DFT results

r2SCAN run on Bi12In19IrO48 (#148), gap: own, wavelength: 589, thickness: 500 finished: calculated absorption onset relative to the band gap = 0.06 eV, calculated Kane energy at the minimum direct band gap = 0.00 eV, real part of the complex refractive index at 589 nm = 2.31, 589 nm birefringence = 0.002
an independent-particle absorption spectrum (r2SCAN+rVV10, shifted to HSE06's gap) run on LiCu4B10C10N10I5 (P1), gap: HSE06, wavelength: 589, thickness: 500 finished: calculated absorption onset relative to the band gap = 0.00 eV, real part of the complex refractive index at 589 nm = 2.14, 589 nm birefringence = 0.418